At the TPSS level, Sr2Rh3Mg [R-3m] (remark: doubtful: the average over energy may be far from the value at the Fermi level itself, and can even change the other way) shows a D(E) averaged from about 0.4 eV below to about 0.4 eV above E_F of 0.919 states/eV per atom.